DFT results

According to PBEsol, HfO2: monoclinic HfO2 with 2 Ta added, and 2 Hf and 1 O removed, in charge state +2, structure d9c898 has an energy relative to the starting structure of -0.39 eV.
According to PBEsol, Si: silicon with 2 Si and 1 Sn added, structure 3508f2 has an energy relative to the starting structure of 0.11 eV.